First-principles data

TmCrSi3 [P63/mmc] / PBE / volume of the unit cell 161.9 Å³ / number of formula units Z 2